Calculated properties

At the r²SCAN level, hexagonal C₂GaInMo₄ (P6̄m2) shows a density of states at the Fermi level of 0.58 per eV per atom.
According to GGA-PBEsol, cubic PtTa (Pm3̄m) (remark: doubtful: the cell is unstable against strain in DFT) has an elastic constant C11 of 126.7 GPa, an elastic constant C12 of 318.7 GPa and an elastic constant C44 of 37.86 GPa.
At the GGA-PBEsol level, Ni4PdAl3 (P4/mmm) shows a V/N of 11.9 A^3/atom.
According to r²SCAN+rVV10, glassy Al–Si–O–N (34.1 at.% Al, 9.6 at.% Si, 28.1 at.% O and 28.1 at.% N) (remark: a learned potential made the glass) has a density of 3.10 g/cm^3.